## MoSe3 (space group Amm2)
r2SCAN+D4 results
total magnetic moment per formula unit: 0.00 Bohr magnetons

## LiFeO₂ (space group P4̄2₁m)
r2SCAN+U results
total spin moment per formula unit: 0.00 μB

## TaCo₃ (space group Pmmn)
rMS-RPBEl results
remark: another spin order may be lower
net moment: 3.10 μB/formula unit

## BaSrY₄O₈ (space group Pmc2₁)
r2SCAN meta-GGA results
total magnetization: 0.00 μB per formula unit

## MgMn₂Se₂Te (space group Imm2)
HSE06 hybrid DFT results
remark: not the ground state
net moment: 10.00 μB/formula unit

## CoRhAl₂ (space group P4/mmm)
DFT (PBEsol) results
magnetic moment: 0.14 μB per formula unit

## CePt₅ (space group P6/mmm)
DFT (PBEsol) results
total magnetic moment: 0.39 μB per formula unit

## Sr₂LaCu₂O₇ (space group I4/mmm)
r2SCAN meta-GGA results
total spin moment: 0.00 μB per formula unit